Within r²SCAN, Mg2Au3Zn2 [Cmmm, #65] is found to have a resistivity times mean free path along worst axis of 13.2 ×10⁻¹⁶ Ω m². A neutral As vacancy in In8SbAs7 [F-43m] (site 24g at 0.5 0.25 0.25, As-rich) was studied in r²SCAN+rVV10, where its unrelaxed formation energy equals 3.31 eV.